Computed values

Q: What does r²SCAN give for wurtz-stannite AgCd₂GaS₄?
A: The unit-cell volume (Z = 2) is 375.5 Å³.

Task: estimate the PBEsol result for Na₄AgCl₅ (R3̄m).
Answer: unit-cell volume (hexagonal axes, Z = 3) 648.5 Å³ and volume per atom 21.62 Å³